We ran r2SCAN meta-GGA on Al3PAsSb in Cm and found that its V/N is 24.1 Å³/atom. When ordered LaAs0.25P0.75 in Cmmm is calculated with r²SCAN+rVV10, the V/N is 28.1 Å³/atom.